Computed values

At the r2SCAN level, RuO2F [Pnna] shows a volume of the conventional unit cell (Z = 4) of 213.3 Å³.
According to HISS, La2OsPd [Amm2] has a volume of the conventional unit cell of 193.8 Å³ and a number of formula units Z of 2.
At the r2SCAN level, CsAg3O2 [P-3m1] shows a volume of the conventional unit cell (Z = 1) of 151.8 Å³ and a volume per atom of 25.30 Å³.
According to r2SCAN+rVV10, Ge6InTe8 [No. 148] has a volume of the conventional unit cell (hexagonal axes) of 1371 Å³ and a number of formula units Z of 3.
According to PBEsol, AgHf6Sb2 [No. 189] has a volume of the conventional unit cell of 188.4 Å³ and a number of atoms in the cell of 9.
According to OFR2, CuIr2Ru [No. 123] has a volume of the conventional unit cell (4 atoms) of 53.35 Å³.
At the r2SCAN level, Ag3Ga3Sr [No. 11] shows a volume of the conventional unit cell (Z = 2) of 292.2 Å³.
According to SG4, Rb2AsSnH [P21/m] has a volume of the conventional unit cell of 310.1 Å³ and a number of atoms in the cell of 10.
According to PBEsol, Mo2N3W [No. 187] has a volume of the conventional unit cell of 118.3 Å³ and a number of atoms in the cell of 12.
According to PET-OMAD-S (machine-learned potential), Al2BaO6Zr [No. 155] has a volume of the conventional unit cell (hexagonal axes, Z = 3) of 323.8 Å³.
At the r2SCAN level, BaGa2IrRh [No. 129] shows a volume of the conventional unit cell (10 atoms) of 201.1 Å³ and a volume per atom of 20.11 Å³.
At the PBE level, body-centered cubic Nb shows a volume of the conventional unit cell of 36.54 Å³, a number of atoms in the cell of 2 and a volume per atom of 18.27 Å³.
At the r2SCAN+rVV10 level, C3SnSr2 [No. 12] shows a volume of the conventional unit cell of 531.8 Å³, a number of atoms in the cell of 24 and a volume per atom of 22.16 Å³.
According to r2SCAN, Cl2CuLi [No. 194] has a volume of the conventional unit cell (8 atoms) of 166.3 Å³ and a volume per atom of 20.79 Å³.
According to r2SCAN+rVV10, Br6Rb2Se [No. 225] has a volume of the conventional unit cell of 1146 Å³ and a number of formula units Z of 4.
According to PBEsol, 2H delafossite AlCuO2 has a volume of the conventional unit cell of 79.26 Å³, a number of atoms in the cell of 8 and a volume per atom of 9.908 Å³.
According to PET-OMat-S (machine-learned potential), ferroelectric LiNbO3 [R3c] has a volume of the conventional unit cell (hexagonal axes, Z = 6) of 331.7 Å³ and a volume per atom of 11.06 Å³.
At the rVV10 level, HgS4Sn2Zn [No. 129] shows a volume of the conventional unit cell of 403.7 Å³, a number of formula units Z of 2 and a volume per atom of 25.23 Å³.
At the r2SCAN+D3(BJ) level, BrCl3Ta [No. 12] shows a volume of the conventional unit cell (Z = 4) of 518.3 Å³.
At the r2SCAN level, As2GdNi2 [No. 139] shows a volume of the conventional unit cell of 160.7 Å³, a number of formula units Z of 2 and a volume per atom of 16.07 Å³.
At the MACE-MPA-0 (machine-learned potential) level, Co2ErSi2 [No. 139] shows a volume of the conventional unit cell (10 atoms) of 144.9 Å³.
According to LDA, AlAs6In5 [No. 156] has a volume of the conventional unit cell of 316.4 Å³ and a number of atoms in the cell of 12.
According to LDA, CuSnO2 [P4mm] has a volume of the conventional unit cell of 54.36 Å³ and a number of formula units Z of 1.
At the PBEsol level, Hf2Se7Sr3 [No. 139] shows a volume of the conventional unit cell (Z = 2) of 667.6 Å³ and a volume per atom of 27.82 Å³.
According to MACE-MPA-0 (machine-learned potential), La3NbO7 [No. 63] has a volume of the conventional unit cell (Z = 4) of 670.0 Å³ and a volume per atom of 15.23 Å³.
At the PET-MAD-S 1.6 (machine-learned potential) level, ClNSnSr [No. 160] shows a volume of the conventional unit cell (hexagonal axes) of 282.8 Å³ and a number of formula units Z of 3.
According to r2SCAN, HfO8Ta2Zr [No. 47] has a volume of the conventional unit cell of 147.2 Å³ and a number of formula units Z of 1.
At the PBE+U level, O9Pb3SnTi2 [No. 123] shows a volume of the conventional unit cell (Z = 1) of 196.0 Å³.
According to r2SCAN, Sc2Ga3N5 [Imm2] has a volume of the conventional unit cell of 250.9 Å³ and a number of formula units Z of 2.
At the HSE06 level, Cu5F8In [No. 12] shows a volume of the conventional unit cell of 426.9 Å³ and a number of atoms in the cell of 28.
At the PBEsol level, C4Nb3Ta [No. 221] shows a volume of the conventional unit cell of 87.73 Å³ and a number of formula units Z of 1.
According to PBEsol, CeY2Cd9 [Immm] has a volume of the conventional unit cell of 531.4 Å³, a number of atoms in the cell of 24 and a volume per atom of 22.14 Å³.